Computed values

Calculations on Heusler DyPd2Sn with DFT (r2SCAN) yield an average QTAIM charge of Dy of 1.62 e, an average QTAIM charge of Pd of -0.83 e and an average QTAIM charge of Sn of 0.04 e.
With DFT (r2SCAN), we obtain for YHfCoAs2 [P63mc] an electron effective mass in the ab plane of 0.50 m0 and a me* along c of 0.66 m0.
With BEEF-vdW, we obtain for In2TeSe [P3m1] a ΔEf of -0.42 eV per atom.
Calculations on the La4B4Br5(001) surface [C2/m] (top layer a half-occupied layer of Br, then Br and La) with r2SCAN+rVV10 yield a surface relaxation Δz of the outer Br atoms (relative to the slab center, outward positive) of 0.69 angstrom.
With r2SCAN+rVV10, we obtain for Ba6RhAu [C2/m] a D(EF) of 0.71 per eV per atom.
Calculations on the LiGaO2(010)/In(101) interface with r2SCAN+rVV10 (remark: this method failed a lab check: a work of adhesion's change between two substrates) yield a W_sep of 0.96 J m⁻² and a work of adhesion (lesser of the work of separation and twice the metal surface energy) of 0.96 J m⁻².
With r2SCAN+U+rVV10, we obtain for Cr3TeI6Cl [P3m1] an ab-plane hole mass of 1.4 m0 and an effective hole mass along the crystallographic c axis of 2.6 m0.
Calculations on DyAl3C3 [P63/mmc] with r2SCAN shifted to the HSE06 gap (remark: 4f levels left out) yield a theoretical onset energy in excess of the band gap Eg of 1.15 eV, a threshold energy for direct absorption of 10 per micrometer of 1.97 eV, a direct optical absorption coefficient α at λ = 589 nm of 14 per μm and a η_max of an ideal 0.5 μm thick solar cell (direct transitions only) of 4.8 %.
With r2SCAN+rVV10, we obtain for TlCaBrCl2 [Cmcm] an electric field gradient (EFG) Vzz at thallium nuclei of 4.40 ×10²¹ V/m², a Tl-site field-gradient asymmetry parameter of 0.83, an electric field gradient (EFG) Vzz at calcium nuclei of -1.15 ×10²¹ V/m², a Ca-site field-gradient asymmetry parameter of 0.50, an absolute value of the nuclear quadrupole coupling constant of calcium of 1.14 MHz and a highest Ca NQR frequency of 0.237 MHz.
Calculations on Li3NbSeTe3 [R3m] with DD-RSH-CAM yield a theoretical electronic band gap of 2.92 eV.
Calculations on Ti3Fe2Pd [P4/mmm] with DFT (r2SCAN) yield an a-axis lattice constant of 2.891 angstrom, a unit-cell parameter c of 9.808 angstrom, a density ρ of 7.326 g/cc and a mean nearest-neighbor separation of 2.576 angstrom.
Calculations on macedonite (lead(II) titanate) (+2% biaxial strain parallel to (110), zero out-of-plane strain) with DFT (r2SCAN) yield an E(ε) − E(0) of 6.796 meV/atom and a mean in-plane normal stress in the tension-positive convention of 3.900 GPa.
Calculations on Ca2Pd4Ga3Al [P-4m2] with DFT (r2SCAN) yield a reflectivity at 450 nm of 59 %, a reflectivity at 550 nm of 74 %, a reflectivity at 633 nm of 76 % and a reflectivity at 650 nm of 76 %.
With hybrid DFT (HSE06), we obtain for a N vacancy (V_N) in Al3O3N [R-3m] (remark: further charges may be stable) a (0/−) thermodynamic transition level above the valence band edge of 5.74 eV and a (0/−) thermodynamic transition level below the conduction band edge of 0.11 eV.
Calculations on interstitial H in Sr2ZnN2 [I4/mmm] (in the growth that favours it most) with r2SCAN with HSE06 band edges (remark: further charges may be stable) yield a formation energy at the VBM for charge state +1 of -0.49 eV and a formation energy at the VBM for charge state -1 of 2.31 eV.
With DFT (PBEsol), we obtain for the Ta2IrAl3(11-20) surface [P63/mmc] an E_surf of 2.29 J m⁻².